Simulation summary

## LiAc4HgGe2 (R-3m)
GGA-PBEsol results
unit cell volume (hexagonal axes, Z = 3): 707.8 Å³

## La4Ru4AlGa (C2)
r²SCAN results
unit cell volume: 443.3 Å³
number of formula units Z: 2
volume per atom: 22.16 Å³

## Be2Zn3S3Se2 (R3m)
GGA-PBEsol results
conventional cell volume (hexagonal axes, 30 atoms): 551.3 Å³

## InAlPAs (R3m)
PET-MAD-S 1.6 (machine-learned potential) results
unit cell volume (hexagonal axes): 291.6 Å³
number of atoms in the cell: 12

## C14H12N2O4 (P-1)
HSE06+D3 results
unit cell volume (Z = 1): 302.4 Å³

## K3AuTe (Cmcm)
r2SCAN+rVV10 results
volume of the unit cell (20 atoms): 774.2 Å³

## MnRhP (P-62m)
r²SCAN results
volume of the conventional unit cell: 120.2 Å³
number of formula units Z: 3

## face-centered cubic Ta
spline MEAM (force field) results
volume of the conventional unit cell (4 atoms): 77.80 Å³

## LaGa2Sn2 (P4/nmm)
GGA-PBE results
cell volume V (Z = 2): 262.9 Å³

## BaY2Cl8 (C2/c)
r2SCAN+rVV10 results
volume of the unit cell (Z = 4): 1174 Å³
volume per atom: 26.69 Å³

## CsRbPtH4 (I-4m2)
PET-OMat-S (machine-learned potential) results
unit cell volume (Z = 2): 326.3 Å³

## VMn3Co4 (Im-3m)
r²SCAN results
volume of the unit cell: 190.2 Å³
number of atoms in the cell: 16

## Si2GeSn (R3m)
GFN1-xTB (tight binding) results
unit-cell volume (hexagonal axes): 295.0 Å³
number of formula units Z: 3

## Nb4AlSb2 (I4/mcm)
r²SCAN results
cell volume V (28 atoms): 550.2 Å³

## Ra2LaTaO6 (I4/m)
r²SCAN results
unit cell volume: 335.0 Å³
number of atoms in the cell: 20

## Pt3CuGe4 (Pm)
r2SCAN+rVV10 results
volume of the conventional unit cell (8 atoms): 127.5 Å³

## Y4AuN3 (R-3m)
GGA-PBEsol results
unit cell volume (hexagonal axes, Z = 3): 397.0 Å³

## Cu2CoAl (P3m1)
PET-OMat-S (machine-learned potential) results
unit-cell volume: 49.01 Å³
number of atoms in the cell: 4

## MgRhNiIn (F-43m)
DFT-LDA results
unit-cell volume: 229.5 Å³
number of atoms in the cell: 16

## CaCuGaP2 (I-4m2)
GGA-PBEsol results
conventional cell volume: 176.1 Å³
number of formula units Z: 2

## HgPb2 (I4/mcm)
r²SCAN results
cell volume V: 350.2 Å³
number of formula units Z: 4
volume per atom: 29.19 Å³

## CuInTeS (Cc)
r2SCAN+rVV10 results
conventional cell volume: 400.0 Å³
number of atoms in the cell: 16
volume per atom: 25.00 Å³

## In2WO6 (P212121)
r²SCAN results
unit cell volume (36 atoms): 444.2 Å³

## Cs5IO6 (C2/m)
r²SCAN results
cell volume: 549.8 Å³
number of formula units Z: 2